When tetragonal GaNiFeV in I-4m2, #119 is calculated with DFT (r2SCAN), the shear modulus is 81.6 GPa, the elastic modulus is 214 GPa, the Poisson's ratio (μ) is 0.31, the crystal density is 8.13 g cm⁻³, the modulus of hydrostatic compression is 186 GPa and the A^U is 2.0.
We ran r2SCAN+rVV10 on half-Heusler YPdSb in F-43m and found that its shear modulus is 49 GPa and its elastic modulus is 127 GPa.
We ran DFT (r2SCAN) on tetragonal AlNi2Ti2Sb in I-42d, #122 and found that its shear modulus is 83.4 GPa, its elastic modulus is 209 GPa, its Poisson's ratio (μ) is 0.25, its crystal density is 6.17 g cm⁻³, its modulus of hydrostatic compression is 139 GPa and its A^U is 0.00.
We ran r2SCAN+U on ilmenite-type MnMgO3 and found that its shear modulus is 103 GPa and its elastic modulus is 260 GPa.